HSE06 gives Cd4Co in Ibam (remark: another spin order may be lower) a magnetic moment per formula unit of 1.45 μB.

PBE gives rhombohedral Cs2Hf4O9 in R-3m, no. 166 a total magnetic moment per formula unit of 0.00 μB.

r²SCAN+rVV10 predicts that RaVSeS2 in Amm2 has a magnetic moment per formula unit of 1.01 μB.

r²SCAN+U gives monoclinic CrSnF4 in C2/c, no. 15 a magnetic moment of 0.00 μB per formula unit.

PBE gives MnRuCo2Pb2 in P-3m1 (remark: another spin order may be lower) a total magnetic moment per formula unit of 5.60 μB.

PBE predicts that tetragonal MnNbO4 in I-4m2, no. 119 has a net moment of 3.94 μB/formula unit.

r²SCAN gives monoclinic K3CoV2O8 in C2/m, no. 12 (remark: another spin order may be lower) a magnetic moment of 3.99 μB/formula unit.

r²SCAN+rVV10 predicts that cubic Mg6AsP3 in Ia-3, no. 206 has a net moment of 0.00 μB per formula unit.

PBEsol predicts that rhombohedral Ni2Pd3 in R-3m, no. 166 has a net moment per formula unit of 2.48 μB.

r²SCAN predicts that trigonal thorium(IV) carbide (ThC) in P3m1, no. 156 has a net magnetic moment per formula unit of 0.00 μB.

r²SCAN predicts that triclinic Sr3AlWN5 in P-1, no. 2 has a total spin moment of 0.00 μB per formula unit.

r²SCAN predicts that orthorhombic NaLi4F6 in Cmcm, no. 63 has a magnetic moment of 1.00 μB/formula unit.